compound; space group; system; theory; defect formation enthalpy ΔH_f [eV]
tetragonal AuCaBa2; P4/mmm, no. 123; neutral Au-site vacancy, 32-atom cell, from the pure elements; DFT (PBEsol); 1.49